DFT results

- Zn6GaAl3O12 (Cm): PBE+D4 effective mass of electrons 0.24 m_0
- NiCuAl$_{2}$ (P4/mmm): DFT (r2SCAN) ρ(300 K) 6 μΩ-cm